Computed values

Compound	Symmetry	System	Functional	Remark	Theoretical band gap [eV]	experiment
lithium fluoride	-	12 GPa	GW (G₀W₀@PBE)	-	15.16	LiF (Fm-3m) at ambient pressure: band gap 13.6 eV (direct)
magnesium cyanamide	No. 166	-	HSE06@PBE	-	5.04	-
sphalerite-type cadmium selenide	-	+0.8% equibiaxial strain in (001)	HSE06@PBE	-	1.32	unstrained CdSe (zincblende, F-43m): band gap 1.7 eV (300 K)
BaPb(BO3)2	No. 148	-	HSE	-	3.64	-
Li2NiSi	No. 129	-	r²SCAN	-	0.00	-
CsHfF5	P4/m	-	HSE	-	8.73	-
ordered Mg0.5Zn0.5Se	No. 156	+1% equibiaxial strain in (0001)	PBEsol+D3	-	1.72	-
AgNiF3	R-3	-	HSE	-	3.60	-
SnGeSi8C10	Pm	+5.4% shear strain between [001] and [010]	HSE06@PBE	-	1.81	-
dolomite-type MgCd(CO3)2	No. 148	-	r²SCAN	-	4.42	-
orthorhombic La2TiO5	-	-	DD-r2SCANH with spin-orbit coupling	-	6.07	-
SnSeO4	No. 62	-	HSE06@PBE	-	4.06	-
La2Th5O13	No. 166	-	HSE	-	5.57	-
NaGeCl3	No. 161	-	HSE	-	4.37	-
lithium tetraborate	No. 31	-	DD-r2SCANH	-	10.07	Li2B4O7 (I41cd): optical gap 7.3 eV (absorption edge)
CsRb2BiV2O8	No. 164	-	HSE	-	4.63	-
SbAsTe3	No. 144	-	HSE	-	0.78	-
cubic perovskite potassium tantalate	-	-3.6% equibiaxial strain in (001)	GW (G₀W₀@LDA)	-	3.71	unstrained KTaO3 (perovskite, Pm-3m): band gap 3.5 eV (approximate)
perovskite potassium magnesium fluoride	No. 221	+0.8% equibiaxial strain in (001)	HSE	-	9.43	-
TiTaC2	No. 10	uniaxial [001] strain of -0.75%	r²SCAN	-	0.00	-
HfNbS4	-	two-dimensional structure, using the HfNbSe4 cell parameters	WC	-	0.00	-
BiSb(PO4)2	No. 6	-	HSE	-	5.12	-
RbSbO3	No. 221	-	HSE	-	0.00	-
HfGeO4	I41/a	-	GW (G₀W₀@r2SCAN)	-	6.86	-
Ba2CuO2I	No. 139	-	r2SCAN+rVV10	-	2.02	-
TiTa2NbN4	No. 119	-	GGA-PBEsol	-	0.00	-
TmHfPd4Sn2	No. 166	-	GGA-PBE	4f levels left out	0.00	-
zinc-blende ZnSe	F-43m	-	HSE06@PBE	-	2.37	band gap 2.82 eV (zincblende, 0 K)
CdHgSSe	No. 160	-	PBEsol+D3	-	0.00	-
CrPdPt	P4/mmm	-	GGA-PBE	-	0.00	-
Na8O(PO4)2	No. 148	-	r²SCAN	-	2.70	-
WNbC	No. 156	-	WC	-	0.00	-